Simulation summary

HfZrCo4 in F-43m was studied in r²SCAN, where its unit-cell volume equals 331.2 Å³ and its number of formula units Z equals 4. HfZr4PtS12 in C2/m was studied in r2SCAN+D3(BJ), where its unit cell volume (36 atoms) equals 797.0 Å³. Mg7Zn16PbAs16 in C2/m was studied in B3LYP, where its cell volume equals 1647 Å³, its number of formula units Z equals 2 and its volume per atom equals 20.59 Å³. Within r²SCAN, GaTi₄Ge in No. 174 is found to have a unit cell volume (Z = 3) of 295.9 Å³. Within r2SCAN+U, Li2CoRhO4 in Pmc21 is found to have a unit-cell volume (16 atoms) of 150.1 Å³. InSc₂Y₂N₅ in No. 71 was studied in r²SCAN, where its unit cell volume (20 atoms) equals 260.9 Å³ and its volume per atom equals 13.04 Å³. WTa in No. 11 was studied in LAK, where its volume of the unit cell equals 70.20 Å³ and its number of formula units Z equals 2. Within LDA, Ni₃Ru₂Si₁₀ in No. 71 is found to have a cell volume (Z = 2) of 405.6 Å³. Within B3LYP, half-Heusler SnIrMn is found to have a unit cell volume (Z = 4) of 243.7 Å³. Within r²SCAN, palladium(II) selenate in No. 15 is found to have a cell volume (24 atoms) of 368.6 Å³. Within PET-OMAD-S (machine-learned potential), HgCd₂S₂Se in No. 156 is found to have a volume of the unit cell of 156.1 Å³ and a number of atoms in the cell of 6. Within PET-OMat-S (machine-learned potential), TiSi3C4 in R3m is found to have a cell volume V (hexagonal axes, 24 atoms) of 268.6 Å³ and a volume per atom of 11.19 Å³.